Simulation summary

CaTe3O8 [C2/c], Te vacancy, site 8f at 0.22 0.09 0.86, in the growth that favours it most by r²SCAN with HSE06 band edges (remark: further charges may be stable) => ΔE_f(q = +3) with the Fermi energy at the VBM 3.87 eV, ΔE_f(q = +2) with the Fermi energy at the VBM 4.47 eV, ΔE_f(q = +1) with the Fermi energy at the VBM 5.14 eV, ΔE_f(q = 0) with the Fermi energy at the VBM 5.68 eV, ΔE_f(q = -2) with the Fermi energy at the VBM 8.59 eV